DFT results

[r2SCAN] scandium titanium tantalum nitride (Sc₃Ti₂TaN₆) (#12): minimum titanium–nitrogen bond distance d_min = 2.15 Å, minimum tantalum–nitrogen bond distance d_min = 2.16 Å, minimum scandium–nitrogen bond distance d_min = 2.21 Å
[r2SCAN] potassium vanadium sulfide (KV₂S₃) (#63): minimum vanadium–sulfur bond distance d_min = 2.24 Å, minimum potassium–sulfur bond distance d_min = 3.20 Å
[r2SCAN] BaCaAu intermetallic (#61): minimum calcium–gold bond distance d_min = 3.06 Å, minimum barium–gold bond distance d_min = 3.38 Å
[r2SCAN+rVV10] Tl2Pb3ThTe6 (C2/m): minimum thorium–tellurium bond distance d_min = 3.14 Å, minimum lead–tellurium bond distance d_min = 3.16 Å, minimum thallium–tellurium bond distance d_min = 3.33 Å
[r2SCAN] sodium neptunium molybdenum oxide (NaNpMo₂O₈) (#82): minimum molybdenum–oxygen bond distance d_min = 1.78 Å, minimum neptunium–oxygen bond distance d_min = 2.44 Å, minimum sodium–oxygen bond distance d_min = 2.50 Å
[r2SCAN] Sc₂Zr₃Al₃ intermetallic (#6): minimum zirconium–aluminum bond distance d_min = 2.88 Å, distance between nearest zirconium atoms = 2.89 Å, minimum scandium–aluminum bond distance d_min = 2.90 Å
[r2SCAN] cesium lanthanum titanium oxide (CsLaTiO₄) (#11): minimum titanium–oxygen bond distance d_min = 1.78 Å, minimum lanthanum–oxygen bond distance d_min = 2.39 Å, minimum cesium–oxygen bond distance d_min = 2.94 Å
[r2SCAN+U] NaPu2F8 (P-1): minimum plutonium–fluorine bond distance d_min = 2.28 Å, minimum sodium–fluorine bond distance d_min = 2.31 Å
[r2SCAN] DyCu2Ge2 (I4/mmm): minimum copper–germanium bond distance d_min = 2.42 Å, minimum dysprosium–germanium bond distance d_min = 3.10 Å
[r2SCAN+rVV10] cobalt vanadium telluride (CoVTe₄) (#10): minimum cobalt–tellurium bond distance d_min = 2.54 Å, minimum vanadium–tellurium bond distance d_min = 2.69 Å
[r2SCAN+U+rVV10] Cu2CoBr6 (Ibam): minimum copper–bromine bond distance d_min = 2.37 Å, minimum cobalt–bromine bond distance d_min = 2.43 Å
[r2SCAN+rVV10] Cs₆SF₄ (#63): minimum cesium–fluorine bond distance d_min = 2.88 Å, minimum cesium–sulfur bond distance d_min = 3.30 Å
[r2SCAN+rVV10] SrSn2I6 (C2/m): minimum tin–iodine bond distance d_min = 3.17 Å, minimum strontium–iodine bond distance d_min = 3.25 Å
[r2SCAN] TiPd₅Au₆ intermetallic (#65): minimum titanium–palladium bond distance d_min = 2.74 Å, minimum palladium–gold bond distance d_min = 2.77 Å, distance between nearest palladium atoms = 2.82 Å
[r2SCAN] BaIrIn₄ intermetallic (#51): minimum iridium–indium bond distance d_min = 2.61 Å, minimum barium–iridium bond distance d_min = 3.40 Å
[r2SCAN+rVV10] Sr₂GeS₄ (#62): minimum germanium–sulfur bond distance d_min = 2.20 Å, minimum strontium–sulfur bond distance d_min = 2.91 Å
[r2SCAN] Mg₁₇InAl₁₁ intermetallic (#8): distance between nearest aluminum atoms = 2.68 Å, minimum indium–aluminum bond distance d_min = 2.78 Å, minimum magnesium–aluminum bond distance d_min = 2.86 Å, distance between nearest magnesium atoms = 3.00 Å
[r2SCAN] nickel rhodium silicide (Ni₂RhSi₂) (#12): minimum nickel–silicon bond distance d_min = 2.20 Å, minimum rhodium–silicon bond distance d_min = 2.36 Å
[r2SCAN+rVV10] Sn₄SbP₂ (#166): minimum tin–phosphorus bond distance d_min = 2.71 Å, minimum tin–antimony bond distance d_min = 2.99 Å
[r2SCAN] Zr₃Au₂Ga₄ intermetallic (#12): distance between nearest gallium atoms = 2.50 Å, minimum gold–gallium bond distance d_min = 2.52 Å, minimum zirconium–gallium bond distance d_min = 2.88 Å
[r2SCAN] copper zinc tungsten oxide (CuZn₃W₄O₁₆) (#3): minimum tungsten–oxygen bond distance d_min = 1.79 Å, minimum copper–oxygen bond distance d_min = 1.96 Å, minimum zinc–oxygen bond distance d_min = 2.02 Å
[r2SCAN] MgIn2Ga6 (P6/mmm): distance between nearest gallium atoms = 2.46 Å, minimum magnesium–gallium bond distance d_min = 3.19 Å, minimum indium–gallium bond distance d_min = 3.20 Å
[r2SCAN+rVV10] potassium erbium neptunium selenide (K₂Er₂NpSe₆) (#12): minimum neptunium–selenium bond distance d_min = 2.83 Å, minimum erbium–selenium bond distance d_min = 2.84 Å, minimum potassium–selenium bond distance d_min = 3.28 Å
[r2SCAN] Ca2OTe (P4/nmm): minimum calcium–oxygen bond distance d_min = 2.23 Å, minimum calcium–tellurium bond distance d_min = 3.19 Å
[r2SCAN+rVV10] Sn(IO3)4 (P-1): minimum iodine–oxygen bond distance d_min = 1.77 Å, minimum tin–oxygen bond distance d_min = 2.05 Å
[r2SCAN] Ti₂MoAl intermetallic (#225): minimum titanium–aluminum bond distance d_min = 2.74 Å, minimum titanium–molybdenum bond distance d_min = 2.74 Å
[r2SCAN] Y₃Cu₈Zn intermetallic (#160): distance between nearest copper atoms = 2.49 Å, minimum copper–zinc bond distance d_min = 2.83 Å, minimum yttrium–copper bond distance d_min = 2.85 Å
[r2SCAN] lithium gallium tin fluoride (LiGaSnF₆) (#149): minimum gallium–fluorine bond distance d_min = 1.90 Å, minimum lithium–fluorine bond distance d_min = 2.01 Å, minimum tin–fluorine bond distance d_min = 2.42 Å
[r2SCAN] magnesium platinum antimonide (Mg₄Pt₅Sb₄) (#160): minimum magnesium–platinum bond distance d_min = 2.66 Å, minimum platinum–antimony bond distance d_min = 2.68 Å
[r2SCAN] BaNb8O14 (Pbam): minimum niobium–oxygen bond distance d_min = 1.93 Å, minimum barium–oxygen bond distance d_min = 2.78 Å
[r2SCAN] magnesium nickel rhodium germanide (MgNiRhGe) (#216): minimum magnesium–nickel bond distance d_min = 2.59 Å, minimum magnesium–rhodium bond distance d_min = 2.59 Å, minimum nickel–germanium bond distance d_min = 2.59 Å
[r2SCAN+rVV10] C₁₂H₁₂N₄ (#14): minimum carbon–hydrogen bond distance d_min = 1.09 Å, minimum carbon–nitrogen bond distance d_min = 1.32 Å, distance between nearest carbon atoms = 1.38 Å